formula, symmetry, system, theory, result
LiCd2AlSe4, I-42m, -, DFT (r2SCAN), lowest optical-branch frequency at the BZ center (negative for an imaginary mode) 55.63 cm-1
HgMoO4, C2/c, -, DFT-PBEsol, lowest optical-branch frequency at the BZ center (negative for an imaginary mode) 60.97 cm-1; average high-frequency dielectric constant 5.491; long-wavelength refractive index n∞ averaged over polarisation directions 2.343
MgPbZnSnTe4, P2/m, in the MgPbCdSnTe4 lattice, PET-MAD-S 1.6 (machine-learned potential), lowest optical-branch frequency at the BZ center (negative for an imaginary mode) -53.34 cm-1
Co2ZnSn, Fm-3m, -, DFT (r2SCAN), lowest optical-branch frequency at the BZ center (negative for an imaginary mode) 182.6 cm-1
CdHg5S4Te2, P3m1, -, Stillinger-Weber (force field), lowest optical-branch frequency at the BZ center (negative for an imaginary mode) 23.41 cm-1
NaLaTiO4, P4/nmm, -, DFT-PBEsol, lowest optical-branch frequency at the BZ center (negative for an imaginary mode) 66.65 cm-1
Ti6CuPd, Pm-3, -, DFT-PBEsol, lowest optical-branch frequency at the BZ center (negative for an imaginary mode) 142.6 cm-1; electron-phonon coupling constant λ 0.694; electron mean free path (EMFP) at room temperature 1.853 nm
ordered Sn0.5Si0.5SSe, C2, -, DFT (LDA), lowest optical-branch frequency at the BZ center (negative for an imaginary mode) 49.46 cm-1
KScS2, P-3m1, -, PET-OMAD-S+D3(BJ) (machine-learned potential), lowest optical-branch frequency at the BZ center (negative for an imaginary mode) 107.7 cm-1
MgHg2SSe2, Cmc2_1, -, DFT (r2SCAN), lowest optical-branch frequency at the BZ center (negative for an imaginary mode) 22.62 cm-1
Mo2SSe2Te, P3m1, -, rVV10, lowest optical-branch frequency at the BZ center (negative for an imaginary mode) 23.14 cm-1
Ni3SnN, Pm-3m, "(111) biaxial strain, ε = +1.5%", DFT (r2SCAN), lowest optical-branch frequency at the BZ center (negative for an imaginary mode) -66.54 cm-1
Ir2Cu2Ni, R-3m, -, PET-OMat-S (machine-learned potential), lowest optical-branch frequency at the BZ center (negative for an imaginary mode) 64.56 cm-1
MgGeN2, R3m, "under uniaxial strain of +1% in the [0001] direction, other dimensions fixed", DFT-PBEsol, lowest optical-branch frequency at the BZ center (negative for an imaginary mode) 151.2 cm-1
CdTiN2, I4_1/amd, -, PET-OMat-S (machine-learned potential), lowest optical-branch frequency at the BZ center (negative for an imaginary mode) -366.5 cm-1
CsAgMgTe2, I-4m2, -1.5% uniaxial deformation along [100], DFT-PBEsol, lowest optical-branch frequency at the BZ center (negative for an imaginary mode) 46.11 cm-1; average high-frequency dielectric constant 6.380; long-wavelength refractive index n∞ averaged over polarisation directions 2.526